{"formula": "MgV3O8", "sg": "P21/c", "xc": "Boltzmann equation in r2SCAN+U", "mean relative phonon linewidth at 300 K (BTE, r2SCAN+U) [%]": 3.50}